yttrium palladium antimonide Y₆PdSb₂ (P6̄2m) by r²SCAN+rVV10 => d(log moment)/d(log volume) 0.40, hydrostatic bulk modulus 66.9 GPa
BaY2Si2O7F2 (P-1) by r2SCAN => shear modulus G 53.6 GPa, Young's modulus of elasticity 135 GPa, Poisson's ratio 0.26, mass density 4.63 g/cm3, hydrostatic bulk modulus 87.2 GPa, universal anisotropic index 0.96